Computed values

At the r²SCAN level, Br migration by the interstitial mechanism in BN (F-43m) (zinc-blende, charge +1) shows a migration barrier (in all three dimensions) of 5.71 eV.
At the RPA+ on r2SCAN's orbitals level, Na migration by the interstitial mechanism in Al2O3 (θ-phase, charge +1) (remark: this method missed its lab check) shows a migration barrier (along [0 1 0]) of 0.40 eV.